Calculated properties

At the r²SCAN level, NiVO$_{4}$ (space group P2/c, No. 13) (-2.25% strain along the [010] axis, no transverse cell relaxation) shows a net magnetization of 0.17 Bohr magnetons per atom.

At the r²SCAN level, BaThIr$_{4}$Ge$_{4}$ (space group P4/mmm, No. 123) shows a crystallographic density D$_{x}$ of 12.13 g/cm³, an E$_{coh}$ per atom of 5.92 eV per atom and an electronic DOS g(E$_{F}$) of 0.475 per eV per atom.

According to r2SCAN+U+rVV10, CoSnF$_{7}$ (space group Pnna, No. 52) has a crystallographic density D$_{x}$ of 4.02 g/cm³ and a signed distance to the hull of all other phases (positive above) of 49 meV/atom.

At the GGA-PBEsol level, Rb$_{2}$AgRhH$_{6}$ (space group P-3m1, No. 164) shows a minimum optical phonon frequency ω$_{min}$ at the Γ point (imaginary modes negative) of 11.88 cm-1, an average high-frequency dielectric constant of 3.786, a zero-frequency electronic refractive index (directional average) of 1.946 and a linear birefringence (e-ray index minus o-ray index) of 0.477.

At the optB88-vdW level, LuNi$_{4}$Ga (space group F-43m, No. 216) shows an atomic volume of 13.4 Å³ per atom.

At the r²SCAN level, CaMg$_{3}$Zn (space group P2$_{1}$/m, No. 11) shows a net magnetization of 0.00 Bohr magnetons per atom.

According to r²SCAN, CaLaMg$_{4}$ (space group Imm2, No. 44) has a reflection dip wavelength λ$_{dip}$ of 400 nm and a reflectance at the dip minimum of 47 %.

At the r2SCAN+rVV10 level, β-Nb$_{2}$N shows an incompressibility of 276 GPa.

According to PET-MAD-S 1.6 (machine-learned potential), Ta$_{2}$AlC MAX phase (remark: without LO-TO splitting) has a highest Γ-point phonon frequency of 608 cm-1.

According to LAK, VMoAs2 (space group P-3m1) (on the lattice of VMoP2) has a DOS near E$_{F}$ (about ±0.2 eV) of 0.475 states/eV per atom and a mean magnitude of the group velocity on the Fermi surface of 3.802 10⁵ m/s.

At the r2SCAN+U+rVV10 level, tetragonal Cs2HgFeBr6 (space group No. 139) shows a calculated E$_{g}$^dir of 1.50 eV and a calculated band-gap energy (incl. SOC) of 1.41 eV.

At the r2SCAN+rVV10 level, glassy ZrO$_{2}$-Al$_{2}$O$_{3}$ (molar ratio 87:13) (remark: a learned potential made the glass) shows a dens. of 5.058 g/cm³, a Young's modulus of elasticity of 150.385 GPa, an average coordination number of the cations of 6.072, an average bond length d$_{avg}$ of 2.078 angstrom and an E$_{form}$ of -3.565 eV per atom.